Calculated properties

When Al in place of Ge at the interface of NiGe(010) on Ge(001) (0.78×10¹⁴ per cm²) is calculated with DFT-r2SCAN (remark: the Fermi level reaches a band edge; an idealized interface; this method failed its lab check), the electron Schottky barrier height shift, doped minus undoped is 0.00 eV.